Computed values

tetragonal Cs$_4$RhO$_4$ [I4/m, no. 87]
functional: r²SCAN
unit cell volume: 444.6 Å³
number of atoms in the cell: 18
volume per atom: 24.70 Å³

MnVAsSb [P3m1]
functional: GGA-PBEsol
unit cell volume: 68.05 Å³
number of atoms in the cell: 4

rhombohedral InGaMgO$_4$ [R3m, no. 160]
functional: GGA-PBEsol
unit cell volume (hexagonal axes, Z = 3): 245.3 Å³

rhombohedral Hg$_5$S$_3$Se$_2$ [R3m, no. 160]
functional: GGA-PBEsol
unit cell volume (hexagonal axes, 30 atoms): 804.2 Å³